Computed values

At the BEEF-vdW level, Y3AlO (Pm-3m, cubic) shows a lowest zone-centre optic mode frequency (negative when imaginary) of 146.4 cm-1.
At the r²SCAN level, the 121Sb Mössbauer spectrum of ZrPd4Sb (Cmmm) shows an isomer shift (IS) at the Sb site relative to InSb of 2.40 mm/s, a signed quadrupole coupling constant (QCC) of Sb of -2.77 mm/s, a V_zz(Sb) of 6.32 ×10²¹ V/m² and a (V_xx − V_yy)/V_zz at the Sb site of 0.53.
According to r²SCAN, Cs2HgCd2Te3S (C2, monoclinic) (nonmagnetic calculation) has a ΔE_f of -0.82 eV per atom.
At the r²SCAN level, YZrTaN2 (P4/nmm, tetragonal) shows an atomic volume of 14.5 Å3/atom.
According to r2SCAN+rVV10, PbPdPaSe3 (P21/m, monoclinic) has a Pa 5f electron count per atom (filled states) of 1.8, a barycentre of the filled part of the Pa 5f band referenced to the valence band edge E_v of -1.08 eV, a Se 4p electron count per atom (filled states) of 4.4 and a barycentre of the filled part of the Se 4p band referenced to the valence band edge E_v of -3.53 eV.
According to r²SCAN, La2Rh4InSn3 (P-4m2, tetragonal) has a G-modulus of 26.1 GPa, a Young modulus of 73.0 GPa, a negative ratio of transverse to axial strain of 0.40, a crystallographic density D_x of 8.82 g/cm³, a bulk modulus of 117 GPa and an A_U of 0.10.
According to r²SCAN, La8IrGa2 (C2/m, monoclinic) has an average QTAIM atomic volume of La of 29.0 Å³, an average QTAIM atomic volume of Ir of 34.9 Å³ and an average QTAIM atomic volume of Ga of 33.5 Å³.
At the r2SCAN+rVV10 level, GeO2 (Pna21, orthorhombic) (-0.5% uniaxial strain parallel to [100]) shows a computed lowest direct band-gap energy E_dir of 4.462 eV. In experiments on unstrained GeO2 (rutile, P42/mnm), the band gap is 4.68 eV.
According to r2SCAN+rVV10, Ga2HfBr6 (P-31m) has a hole effective mass in the ab plane of 0.42 mₑ and a m_h* along c of 2.0 mₑ.
At the r²SCAN level, Ca6Ge2ON (Fm-3m, cubic) shows an average partial charge on calcium by Bader partitioning of 1.37 e, an average partial charge on germanium by Bader partitioning of -2.30 e, an average partial charge on oxygen by Bader partitioning of -1.56 e and an average partial charge on nitrogen by Bader partitioning of -2.03 e.
At the r²SCAN level, a B2 YbZn(111) slab (terminated by a half-occupied layer of Zn over Yb) shows a Δz of surface Zn (positive away from the slab center) of -0.34 angstrom.
At the r2SCAN+U level, BaMnTeO6 (P312, trigonal) shows a dE_g/dP of 32.5 meV/GPa, a computed band gap volume deformation potential of -3.19 eV, a computed change in the smallest direct energy gap per unit volumetric strain of -3.34 eV, a logarithmic volume derivative of the magnetic moment of 0.32 and a bulk modulus of 98.3 GPa.
At the r2SCAN+U level, Li3UO4 (I4/mmm, tetragonal) shows an average QTAIM atomic volume of Li of 3.1 Å³, an average QTAIM atomic volume of U of 15.2 Å³ and an average QTAIM atomic volume of O of 14.8 Å³.
According to r²SCAN, La2MgMoO6 (P21/c, monoclinic) has an atomic volume of 12.7 Å3/atom.
According to r2SCAN + spin-orbit coupling, CoPt9Al2 (P4/mmm, tetragonal) has a spin-only magnetisation of 0.23 T.
According to r²SCAN, stannite-type Cu2CoSnSe4 (T/K = 300) has a median mean free path of heat-carrying phonons of 170 nm, a κ-weighted median phonon speed of 2.2 km s⁻¹ and a median heat-carrier lifetime of 61 ps.